First-principles data

crystal	space group	system	functional	remark	result
Si0.585C0.415:H glass (35 at.% H, 2.136 g/cm3)	-	-	r2SCAN+rVV10	a learned potential made the glass	E-modulus 110.180 GPa; average bond length d_avg 1.937 Å; energy of formation 0.074 eV per atom; hydrostatic pressure -0.441 GPa
Y3Ag4InSe8	C2/m	-	PBEsol	without LO-TO splitting	highest Γ-point phonon frequency 264 cm⁻¹
SrSbBiO6	P312	-	r²SCAN	-	low-frequency dielectric constant 9.8
CaZn2GaAl	I-4m2	-	r2SCAN+SOC	-	atomic volume 18.8 Å³ per atom
Y3Ni6N	Pmn21	-	r²SCAN	the magnetic order is undecided	highest magnetic moment on any atom 0.55 μB; saturation magnetisation μ_0M_s 0.00 T; magnitude of the spin polarization at the Fermi level 0.00 %; magnetic energy difference ΔE = E_other − E_FM (lowest-energy other order) -1 meV per magnetic atom
Mg2TiGeN4	Pmn21	-	r2SCAN shifted to the HSE06 gap	-	direct absorption edge (α = 1 μm⁻¹) 4.45 eV; theoretical absorption onset relative to the band gap 0.46 eV; direct absorption edge (α = 10 μm⁻¹) 4.83 eV; α_dir(589 nm) 0.00 per μm; theoretical maximum power conversion efficiency of a 0.5 μm thick solar cell from direct absorption 0.0 %
HgNi3SbO8	R-3m	-	HSEsol	the magnetic order is undecided	highest magnetic moment on any atom 0.85 μB; saturation magnetisation μ_0M_s 0.06 T
Rb3NaMn2Br8	P-3m1	-	r2SCAN+U+rVV10 shifted to the HSE06 gap	-	direct absorption edge (α = 1 μm⁻¹) 4.86 eV; theoretical absorption onset relative to the band gap 0.14 eV; direct absorption edge (α = 10 μm⁻¹) 5.51 eV; α_dir(589 nm) 0.00 per μm; theoretical maximum power conversion efficiency of a 0.5 μm thick solar cell from direct absorption 0.0 %
Na2CuCrF7	Pnma	-	r2SCAN+U	-	elastic stiffness C44 24.5 GPa; elastic stiffness C55 30.6 GPa; elastic stiffness C66 38.7 GPa
CoScTe	F-43m	-	r2SCAN+SOC	-	spin-orbit split-off energy 0.090 eV; hole-band spin splitting 0.00 meV; conduction band spin-splitting energy 0.00 meV
Sc4GaS3	I4/mmm	-	r²SCAN	-	elastic stiffness C11 221 GPa; elastic stiffness C12 33.3 GPa; elastic stiffness C13 31.0 GPa; elastic stiffness C33 210 GPa; elastic stiffness C44 48.2 GPa; elastic stiffness C66 48.2 GPa
V4GaSn	P4/mmm	-	SevenNet-l3i5 (machine-learned potential)	-	lowest optical-branch frequency at the BZ center (negative for an imaginary mode) 88.44 cm⁻¹
Nb2MoPd	P4/mmm	-	revTPSS	-	formation enthalpy -0.15 eV per atom
Cu2BeSiSe4	I-42m	Be vacancy defect, in the growth that favours it most	r2SCAN with HSE06 band edges	further charges may be stable	defect formation energy ΔH_D,q (q = -2, E_F = E_V) 1.66 eV
K3As	P63/mmc	-	r2SCAN+rVV10	-	reaction energy ΔE_rxn for loss of As(s) 1.87 eV per As atom
Sr2Ni(SeO3)2Cl2	P21/c	-	r2SCAN+U	-	electron effective mass m_e* along the b direction 48 m_0
monazite-type SrSeO4	-	-	r²SCAN	-	electron density-of-states effective mass 0.55 m_0; effective DOS N_c (T = 300 K) 1e+19 per cm³; energy difference between the first and second conduction bands 1.16 eV; hole effective mass 9.1 m_0; density-of-states mass m_d* for holes 12 m_0; valence band effective density of states N_v at 300 K 1e+21 per cm³
maucherite Ni11As8	-	-	r²SCAN	-	plasma frequency ω_p 1.85 eV; RMS Fermi velocity 1.88 ×10⁵ m/s; bulk resistivity × electron mean free path 29.4 ×10⁻¹⁶ Ω m²; lowest Drude plasma frequency 1.06 eV; ħω_p (max) 2.14 eV; product of bulk resistivity and mean free path (ρ_0λ) along the optimal axis 22.8 ×10⁻¹⁶ Ω m²
Ba3Fe2InO8	P-3m1	-	r2SCAN+U	-	bulk modulus B_0 94 GPa
CeAg2Ge2	I4/mmm	-	r²SCAN	-	Ce 5d PDOS per atom integrated over occupied states 2.1; E_F-referenced center of mass of the occupied Ce 5d partial DOS -2.62 eV; Ce 4f PDOS per atom integrated over occupied states 1.2; E_F-referenced center of mass of the occupied Ce 4f partial DOS -0.68 eV; Ag 4d PDOS per atom integrated over occupied states 9.8; E_F-referenced center of mass of the occupied Ag 4d partial DOS -5.40 eV
Sr3Ti2ZrO9	P-3m1	-	r²SCAN	-	lowest optical-branch frequency at the BZ center (negative for an imaginary mode) 43.82 cm⁻¹; ⟨ε_∞⟩ 5.059; mean long-wavelength refractive index 2.249; birefringence n_∥ − n_⊥ relative to the optic axis -0.003
SrGe2O5	Cmce	-	r²SCAN	-	shortest Ge–O distance 1.73 Å; shortest Sr–O distance 2.67 Å
YCu2Zn10	Fmmm	-	r²SCAN	-	C_abs/V of a small sphere in water (400–700 nm) 13 μm²/μm³; C_abs/V of a small sphere in water (700–1350 nm) 3.9 μm²/μm³
Tl2CdSnBr6	R3	-	r2SCAN+rVV10 shifted to the HSE06 gap	-	theoretical absorption onset relative to the band gap 0.53 eV; direct absorption edge (α = 10 μm⁻¹) 2.99 eV; α_dir(589 nm) 0.00 per μm; theoretical maximum power conversion efficiency of a 0.5 μm thick solar cell from direct absorption 4.1 %